Calculated properties

| Compound | Symmetry | System | Theory | Remark | Static permittivity |
|---|---|---|---|---|---|
| BiLaRb₂Te₃S | Pm | - | r2SCAN meta-GGA | - | 19 |
| tetragonal LaVO4 | I41/amd | - | r²SCAN+D3(BJ) | - | 12 |
| Cs2CdGeCl6 | Fm-3m | - | DFT (PBEsol) | - | 18 |
| CsRbTe | F-43m | - | r2SCAN meta-GGA | - | 6 |
| GaIn₂Sc₃N₆ | P3m1 | - | DFT (PBEsol) | doubtful | 13 |
| YCdRbBr₃Cl₃ | P1 | - | DFT (PBEsol) | - | 7 |
| chalcopyrite CuBS₂ | - | +0.75% (100) biaxial strain | r2SCAN meta-GGA | - | 9 |
| gadolinium ferrite perovskite | - | - | revPBE | - | 62 |
| IrNa₂Cs₂O₄ | C2/m | - | r²SCAN and HSE06 | - | 10 |
| ordered In₀.₅Ga₀.₅As₀.₅P₀.₅ | R3m | - | r²SCAN and r²SCAN+rVV10 | - | 14 |
| magnesium gallium sulfide | C2/c | - | r2SCAN meta-GGA | - | 9 |
| AgFrS | Cmcm | - | DFT (PBEsol) | - | 10 |